r2SCAN predicts that Ag2PbTiO4 (space group I-4m2) has a magnetic moment of 0.18 μB/formula unit.
r2SCAN gives orthorhombic PuBa$_2$N$_3$ (space group Cmcm) a magnetic moment of 0.00 μB/formula unit.
v2-sregTM gives rhombohedral Co$_7$Mn$_6$ (space group R$\bar{3}$m) (remark: doubtful; other calculations of this phase find no net moment) a magnetic moment of 23.0 μB/formula unit.
r2SCAN predicts that Sc3Mg2Os (space group P-3m1) has a magnetic moment of 0.00 μB/formula unit.